cubic zinc dioxide, at 300 K; DFT (r2SCAN); frequency below which heat is carried (50%) 75 cm-1; frequency below which heat is carried (90%) 213 cm-1
Ru2As3P (Pm, monoclinic); DFT (r2SCAN) (remark: signs depend on the cell's orientation); Pockels coefficient (r11) 1.03 pm/V; Pockels coefficient (r21) 0.98 pm/V; Pockels coefficient (r23) -0.62 pm/V; Pockels coefficient (r31) 0.51 pm/V; Pockels coefficient (r33) -0.48 pm/V; Pockels coefficient (r62) 0.35 pm/V
NiRhAs (P4/nmm, tetragonal); DFT (r2SCAN); electrons per atom (filled shells, Ni 3d) 8.9; band centre from the Fermi level (filled shells, Ni 3d) -2.32 eV; electrons per atom (filled shells, Rh 4d) 8.3; band centre from the Fermi level (filled shells, Rh 4d) -2.71 eV; electrons per atom (filled shells, As 4s) 1.6; band centre from the Fermi level (filled shells, As 4s) -13.00 eV
Fe2Co3Si(10-13) surface (P-3m1, trigonal); DFT (r2SCAN); work function 4.72 eV